Computed values

With rSCAN, we obtain for YGaO3 in Pm-3m a unit cell volume (Z = 1) of 55.80 Å³.